Simulation summary

tetragonal WSi₂ (space group #139), isolated Cr solute atom
functional: r2SCAN
remark: it replaces W; with a chemical potential of -0.94 eV for the replaced atom
solution energy relative to the elemental solute: -0.53 eV

MgPdO3 (space group R3c), (11-20) surface, ending in O over 2 O, from the bulk band edges
functional: r2SCAN
VBM depth below vacuum: 7.26 eV

zinc-blende MgSe (space group F-43m)
functional: PBEsol
static k value: 7.2

Sc₃GaS₆ (space group #36)
functional: r2SCAN
stiffness coefficient c11: 169 GPa
stiffness coefficient c12: 37.2 GPa
stiffness coefficient c13: 44.8 GPa
stiffness coefficient c22: 128 GPa
stiffness coefficient c23: 34.6 GPa
stiffness coefficient c33: 165 GPa